Simulation summary

At the r2SCAN level, Rb₂B₁₁C (P4mm) shows a B p partial density of states at the Fermi level of 0.134 per eV per atom of any kind.